| Formula | Symmetry | Case | Theory | Median mean free path of heat carriers [nm] | Median phonon group velocity (heat-carrying modes) [km s⁻¹] | κ-weighted median phonon relaxation time [ps] |
|---|---|---|---|---|---|---|
| BaGe2F6 | C2/c | at 300 K | r2SCAN | 7.3 | 1.7 | 4.0 |